Calculated properties

According to r²SCAN, monoclinic CuAu2Zn8 (C2/m, #12) has a volume of 15.1 Å³ per atom.
At the r2SCAN+rVV10 level, orthorhombic PuBi2 (Cmcm, #63) shows a volume of 29.6 Å³ per atom.